First-principles data

## Rb3CmF8 (space group No. 139)
r²SCAN results
mean Bader charge (Rb): 0.92 e
mean Bader charge (Cm): 2.77 e
mean Bader charge (F): -0.69 e

## KW6O14(PO4)2 (space group No. 6)
r2SCAN+U results
mean Bader charge (K): 0.89 e
mean Bader charge (W): 3.12 e
mean Bader charge (P): 3.91 e
mean Bader charge (O): -1.25 e

## CoNiCu (space group P3m1)
r²SCAN results
mean Bader charge (Co): 0.11 e
mean Bader charge (Ni): -0.08 e
mean Bader charge (Cu): -0.03 e

## Ag2CdGeTe3Se (space group No. 8)
r2SCAN+rVV10 results
mean Bader charge (Ag): 0.18 e
mean Bader charge (Cd): 0.66 e
mean Bader charge (Ge): 0.61 e
mean Bader charge (Te): -0.33 e
mean Bader charge (Se): -0.62 e